Computed values

triclinic Mo8NbTa (P-1) by BLYP (remark: doubtful: it includes the strain energy of another functional's geometry) -> TaMo4–NbMo4 mixing energy (I4/m endmembers as reference) 0.087 meV/atom
tetragonal CuRuNi2 (P4/mmm) by r²SCAN -> worst-axis ρ_0λ 12.7 ×10⁻¹⁶ Ω m², current spin polarization 3 %